Calculated properties

Task: estimate the PBEsol result for intermetallic Mg3Y3Ir2Au (P-62m).
Answer: unit cell volume (9 atoms) 185.3 Å³ and volume per atom 20.58 Å³

Task: estimate the r2SCAN+D3(BJ) result for CIN (R3m).
Answer: unit cell volume (hexagonal axes) 231.0 Å³ and number of formula units Z 3

Task: estimate the r2SCAN+SOC result for intermetallic Zr6RuRh (I4/mmm).
Answer: unit cell volume (16 atoms) 322.5 Å³ and volume per atom 20.15 Å³

Task: estimate the PBEsol result for Nb5Ag3 (Cmm2).
Answer: unit cell volume (Z = 2) 274.4 Å³

Task: estimate the r²SCAN result for intermetallic MnAl2Sn (P63/mmc).
Answer: unit cell volume (8 atoms) 130.1 Å³ and volume per atom 16.27 Å³

Task: estimate the r2SCAN+SOC result for D024 TiPd3 (P63/mmc).
Answer: unit cell volume (16 atoms) 236.1 Å³ and volume per atom 14.75 Å³

Task: estimate the PBE result for gadolinium aluminate (Imma).
Answer: unit cell volume (20 atoms) 211.8 Å³

Q: What does PBEsol give for Fr2Na3BrCl4 (Cm)?
A: The unit cell volume is 624.3 Å³, the number of atoms in the cell is 20 and the volume per atom is 31.22 Å³.

Q: What does r²SCAN give for La2Rh3PdSn2 (P3m1)?
A: The unit cell volume (8 atoms) is 171.4 Å³.

Task: estimate the SevenNet-l3i5 (machine-learned potential) result for L21 MnFe2Si.
Answer: unit cell volume 174.5 Å³ and number of atoms in the cell 16

Task: estimate the PBE result for intermetallic Li6Cu3Ga (P-6m2).
Answer: unit cell volume (20 atoms) 313.2 Å³

Task: estimate the PET-MAD-S 1.6 (machine-learned potential) result for K2HfTiS4 (potassium hafnium titanium sulfide) (P2/m).
Answer: unit cell volume (8 atoms) 170.3 Å³